formula & symmetry & method & result \\
\hline
CdCoSe$_{2}$ & R3m, No. 160 & optB88-vdW & volume of the conventional unit cell (hexagonal axes) 293.3 Å³; number of atoms in the cell 12; volume per atom 24.44 Å³ \\
In2TiF6 & C2/m & rVV10 & cell volume V 314.5 Å³; number of formula units Z 2 \\